Computed values

With a study of an altermagnet's splitting in HSE06 (with r²SCAN's k-mesh correction), we obtain for FeRuO4 (I41md) (remark: from a coarse k-mesh) a HSE06-calculated average altermagnetic (AM) splitting of opposite-spin bands of 0.110 eV.
Calculations on monoclinic MoBr₂Cl (#15) with a test of r²SCAN+U+rVV10's magnetic order (no splitting calculated) yield a HSE06-calculated average altermagnetic (AM) splitting of opposite-spin bands of 0.000 eV.
With a study of an altermagnet's splitting in HSE06 (with r²SCAN's k-mesh correction), we obtain for AgCo2SeCl3 (P2221) a HSE06-calculated average altermagnetic (AM) splitting of opposite-spin bands of 0.118 eV.
Calculations on orthorhombic manganese dioxide (#60) with a study of an altermagnet's splitting in HSE06 (with r²SCAN+U+rVV10's k-mesh correction) (remark: from a coarse k-mesh) yield a HSE06-calculated average altermagnetic (AM) splitting of opposite-spin bands of 0.059 eV.
Calculations on CeMoO3 (Pnma) with a test of r²SCAN+U's magnetic order (no splitting calculated) yield a HSE06-calculated average altermagnetic (AM) splitting of opposite-spin bands of 0.000 eV.
With a test of r²SCAN+U's magnetic order (no splitting calculated), we obtain for rhombohedral RbFe(SeO₃)(SeO₄) (#166) a HSE06-calculated average altermagnetic (AM) splitting of opposite-spin bands of 0.000 eV.
With a test of r²SCAN+rVV10's magnetic order (no splitting calculated), we obtain for CsNb4Br11 (Pmma) a HSE06-calculated average altermagnetic (AM) splitting of opposite-spin bands of 0.000 eV.
Calculations on β-rhenium tetrachloride with a test of r²SCAN+rVV10's magnetic order (no splitting calculated) yield a HSE06-calculated average altermagnetic (AM) splitting of opposite-spin bands of 0.000 eV.
With a test of r²SCAN+rVV10's magnetic order (no splitting calculated), we obtain for monoclinic AgZnF₄ (#14) a HSE06-calculated average altermagnetic (AM) splitting of opposite-spin bands of 0.000 eV.
Calculations on orthorhombic Li₂MnS₂ (#24) with a study of an altermagnet's splitting in HSE06 (with PBEsol's k-mesh correction) (remark: from a coarse k-mesh) yield a HSE06-calculated average altermagnetic (AM) splitting of opposite-spin bands of 0.048 eV.
Calculations on monoclinic NiCrO(AsO₄) (#15) with a test of r²SCAN+U's magnetic order (no splitting calculated) yield a HSE06-calculated average altermagnetic (AM) splitting of opposite-spin bands of 0.000 eV.
With a study of an altermagnet's splitting in HSE06 (with r²SCAN+U's k-mesh correction), we obtain for orthoferrite SmFeO₃ (remark: from a coarse k-mesh) a HSE06-calculated average altermagnetic (AM) splitting of opposite-spin bands of 0.010 eV.
With a test of r²SCAN's magnetic order (no splitting calculated), we obtain for Mn2TlAsTe (Cmcm) a HSE06-calculated average altermagnetic (AM) splitting of opposite-spin bands of 0.000 eV.
Calculations on rhombohedral MgReO₃ (#161) with a study of an altermagnet's splitting in HSE06 (with r²SCAN's k-mesh correction) (remark: from a coarse k-mesh) yield a HSE06-calculated average altermagnetic (AM) splitting of opposite-spin bands of 0.043 eV.
With a study of an altermagnet's splitting in HSE06 (with r²SCAN+U+rVV10's k-mesh correction), we obtain for orthorhombic NaTiCl₃ (#70) (remark: from a coarse k-mesh) a HSE06-calculated average altermagnetic (AM) splitting of opposite-spin bands of 0.023 eV.
With a test of r²SCAN's magnetic order (no splitting calculated), we obtain for orthorhombic Cu₃MnSe₂S₂ (#35) a HSE06-calculated average altermagnetic (AM) splitting of opposite-spin bands of 0.000 eV.
With a study of an altermagnet's splitting in HSE06 (with r²SCAN's k-mesh correction), we obtain for orthorhombic CaFeOSe (#36) (remark: from a coarse k-mesh) a HSE06-calculated average altermagnetic (AM) splitting of opposite-spin bands of 0.023 eV.
Calculations on MoF3 (Fd-3m) with a test of r²SCAN+U's magnetic order (no splitting calculated) yield a HSE06-calculated average altermagnetic (AM) splitting of opposite-spin bands of 0.000 eV.
Calculations on hexagonal CsNbI₃ (#194) with a test of r²SCAN+rVV10's magnetic order (no splitting calculated) yield a HSE06-calculated average altermagnetic (AM) splitting of opposite-spin bands of 0.000 eV.
Calculations on orthorhombic cobalt hydroxide fluoride (#31) with a study of an altermagnet's splitting in HSE06 (with r²SCAN+U+rVV10's k-mesh correction) yield a HSE06-calculated average altermagnetic (AM) splitting of opposite-spin bands of 0.028 eV.
With a study of an altermagnet's splitting in HSE06 (with r²SCAN's k-mesh correction), we obtain for CuF2 (Pbca) a HSE06-calculated average altermagnetic (AM) splitting of opposite-spin bands of 0.056 eV.
Calculations on tetragonal iron antimonate (#109) with a study of an altermagnet's splitting in HSE06 (with r²SCAN+rVV10's k-mesh correction) (remark: from a coarse k-mesh) yield a HSE06-calculated average altermagnetic (AM) splitting of opposite-spin bands of 0.174 eV.
With a test of r²SCAN's magnetic order (no splitting calculated), we obtain for orthorhombic Na₂CrO₃ (#36) a HSE06-calculated average altermagnetic (AM) splitting of opposite-spin bands of 0.000 eV.
Calculations on triclinic Mn₂F₅ (#2) with a test of r²SCAN+U's magnetic order (no splitting calculated) yield a HSE06-calculated average altermagnetic (AM) splitting of opposite-spin bands of 0.000 eV.
With a study of an altermagnet's splitting in HSE06 (with r²SCAN's k-mesh correction), we obtain for orthorhombic Mn₃SeS₂ (#63) (remark: from a coarse k-mesh) a HSE06-calculated average altermagnetic (AM) splitting of opposite-spin bands of 0.264 eV.
Calculations on orthorhombic KMnI₃ (#62) with a study of an altermagnet's splitting in HSE06 (with r²SCAN+U+rVV10's k-mesh correction) (remark: from a coarse k-mesh) yield a HSE06-calculated average altermagnetic (AM) splitting of opposite-spin bands of 0.013 eV.
Calculations on orthorhombic FeSc₂CrN₄ (#69) with a study of an altermagnet's splitting in HSE06 (with r²SCAN+rVV10's k-mesh correction) (remark: from a coarse k-mesh) yield a HSE06-calculated average altermagnetic (AM) splitting of opposite-spin bands of 0.046 eV.
Calculations on hexagonal Mn₃Se₂S (#189) with a study of an altermagnet's splitting in HSE06 (with r²SCAN+rVV10's k-mesh correction) yield a HSE06-calculated average altermagnetic (AM) splitting of opposite-spin bands of 0.260 eV.
With a study of an altermagnet's splitting in HSE06 (with r²SCAN+U+rVV10's k-mesh correction), we obtain for orthorhombic potassium manganese chloride (#62) a HSE06-calculated average altermagnetic (AM) splitting of opposite-spin bands of 0.006 eV.
With a study of an altermagnet's splitting in HSE06 (with r²SCAN+rVV10's k-mesh correction), we obtain for monoclinic nickel hydroxide (#8) (remark: from a coarse k-mesh) a HSE06-calculated average altermagnetic (AM) splitting of opposite-spin bands of 0.051 eV.
With a study of an altermagnet's splitting in HSE06 (with r²SCAN's k-mesh correction), we obtain for V(OH)F (Cc) a HSE06-calculated average altermagnetic (AM) splitting of opposite-spin bands of 0.086 eV.
Calculations on tetragonal ZnPdF₄ (#109) with a study of an altermagnet's splitting in HSE06 (with r²SCAN's k-mesh correction) yield a HSE06-calculated average altermagnetic (AM) splitting of opposite-spin bands of 0.054 eV.